DFT results

PtAg in Fd-3m | AM05 | calculated band gap 0.00 eV
Lu2N in R-3m, #166, in the Y2N lattice | MVS | calculated band gap 0.00 eV
Y4Bi2AsS in P2/m | r2SCAN+rVV10 | calculated band gap 0.00 eV
Nb2Cr in I4/mcm, #140 | OFR2 | calculated band gap 0.00 eV